BiGaF6 [R-3, rhombohedral]; HSE06; computed lowest direct bandgap 6.660 eV
ordered Ge0.3Si0.7 [R3m, rhombohedral], (0001) in-plane biaxial strain of +1.5%; rSCAN; computed lowest direct bandgap 1.085 eV
B2NP [Pmn21, orthorhombic]; HSE06; computed lowest direct bandgap 1.567 eV; harmonic mean of the directional hole effective masses 0.348 m_0
Ba3P2O2S6 [P-3m1, trigonal]; BLYP; computed lowest direct bandgap 2.093 eV